Simulation summary

WMoB [Fmmm], gap: HSE06 / an index that was given by hand (remark: with an index that was given by hand) / mask ΔBF between two pitches 13.2 nm / thickness giving an optical density (OD) of 3 at a wavelength of 193 nm 42 nm / contrast for dense lines and spaces on the mask 91.3 % / film refractive index at 193 nm 1.05 / imaginary refractive index k of the film at 193 nm 2.64